Compound	Space group	Method	Result
rhombohedral Au2AlSn intermetallic	R-3m	r²SCAN	V_zz at the Al nucleus -2.00 ×10²¹ V/m²; EFG asymmetry (Al) 0.00; absolute value of the nuclear quadrupole coupling constant of aluminum 7.10 MHz; highest-frequency Al NQR line 2.13 MHz; V_zz at the Sn nucleus -9.28 ×10²¹ V/m²; EFG asymmetry (Sn) 0.00
rhombohedral nickel plutonium fluoride (NiPuF6)	R-3	r2SCAN+U	V_zz at the Ni nucleus -0.28 ×10²¹ V/m²; EFG asymmetry (Ni) 0.00; absolute value of the nuclear quadrupole coupling constant of nickel 1.10 MHz; highest-frequency Ni NQR line 0.549 MHz; V_zz at the F nucleus 7.39 ×10²¹ V/m²; EFG asymmetry (F) 0.29
HfPtZn2	Cmcm	r²SCAN	V_zz at the Hf nucleus 18.2 ×10²¹ V/m²; absolute value of the nuclear quadrupole coupling constant of hafnium 1481 MHz; highest-frequency Hf NQR line 309 MHz; V_zz at the Zn nucleus 3.09 ×10²¹ V/m²; EFG asymmetry (Zn) 0.73
tetragonal Sr3Mg intermetallic	P4/mmm	r²SCAN	V_zz at the Mg nucleus 0.20 ×10²¹ V/m²; EFG asymmetry (Mg) 0.00; absolute value of the nuclear quadrupole coupling constant of magnesium 0.947 MHz; highest-frequency Mg NQR line 0.284 MHz
Pt8Te	I4/mmm	r²SCAN	V_zz at the Te nucleus -1.82 ×10²¹ V/m²; EFG asymmetry (Te) 0.00
tetragonal Zn12Sn intermetallic	I4/mmm	r²SCAN	V_zz at the Sn nucleus -1.52 ×10²¹ V/m²; EFG asymmetry (Sn) 0.00
LaNiGe3	Cmmm	r²SCAN	V_zz at the La nucleus -2.59 ×10²¹ V/m²; EFG asymmetry (La) 0.13; absolute value of the nuclear quadrupole coupling constant of lanthanum 12.9 MHz; highest-frequency La NQR line 2.76 MHz; V_zz at the Ni nucleus -4.61 ×10²¹ V/m²; EFG asymmetry (Ni) 0.07
rhombohedral yttrium platinum germanide (Y2Pt3Ge)	R-3m	r²SCAN	V_zz at the Y nucleus -1.03 ×10²¹ V/m²; EFG asymmetry (Y) 0.00; V_zz at the Ge nucleus 3.25 ×10²¹ V/m²; EFG asymmetry (Ge) 0.00; absolute value of the nuclear quadrupole coupling constant of germanium 15.4 MHz; highest-frequency Ge NQR line 2.57 MHz
trigonal lithium silver cerium chloride (LiAgCeCl6)	P-31c	r2SCAN+rVV10	V_zz at the Ce nucleus 3.29 ×10²¹ V/m²; EFG asymmetry (Ce) 0.00; V_zz at the Cl nucleus 5.67 ×10²¹ V/m²; EFG asymmetry (Cl) 0.82; absolute value of the nuclear quadrupole coupling constant of chlorine 11.2 MHz; highest-frequency Cl NQR line 6.20 MHz
trigonal Ti3GaCN	P-3m1	r²SCAN	V_zz at the N nucleus 0.14 ×10²¹ V/m²; EFG asymmetry (N) 0.00; absolute value of the nuclear quadrupole coupling constant of nitrogen 0.070 MHz; highest-frequency N NQR line 0.053 MHz
tetragonal Sc2CoIr intermetallic	P4/mmm	r²SCAN	V_zz at the Sc nucleus -0.14 ×10²¹ V/m²; EFG asymmetry (Sc) 0.00; absolute value of the nuclear quadrupole coupling constant of scandium 0.723 MHz; highest-frequency Sc NQR line 0.155 MHz; V_zz at the Co nucleus 0.79 ×10²¹ V/m²; EFG asymmetry (Co) 0.00
Zn2TaN3	Cmc21	r²SCAN	V_zz at the Zn nucleus 4.29 ×10²¹ V/m²; EFG asymmetry (Zn) 0.23; absolute value of the nuclear quadrupole coupling constant of zinc 12.6 MHz; highest-frequency Zn NQR line 3.75 MHz; V_zz at the Ta nucleus -6.84 ×10²¹ V/m²; EFG asymmetry (Ta) 0.90
rhombohedral MgHfSn2 intermetallic	R-3m	r²SCAN	V_zz at the Mg nucleus -0.67 ×10²¹ V/m²; EFG asymmetry (Mg) 0.00; absolute value of the nuclear quadrupole coupling constant of magnesium 3.23 MHz; highest-frequency Mg NQR line 0.969 MHz; V_zz at the Hf nucleus 9.56 ×10²¹ V/m²; EFG asymmetry (Hf) 0.00
orthorhombic Sc2Zn3In intermetallic	Fmmm	r²SCAN	V_zz at the In nucleus 12.1 ×10²¹ V/m²; EFG asymmetry (In) 0.01; absolute value of the nuclear quadrupole coupling constant of indium 225 MHz; highest-frequency In NQR line 37.5 MHz
trigonal U2H2IBr3	P3m1	r2SCAN+rVV10	V_zz at the I nucleus 9.79 ×10²¹ V/m²; EFG asymmetry (I) 0.00; absolute value of the nuclear quadrupole coupling constant of iodine 163 MHz; highest-frequency I NQR line 48.9 MHz
Pd13S2	P-1	r²SCAN	V_zz at the S nucleus -1.42 ×10²¹ V/m²; EFG asymmetry (S) 0.19; absolute value of the nuclear quadrupole coupling constant of sulfur 2.38 MHz; highest-frequency S NQR line 1.20 MHz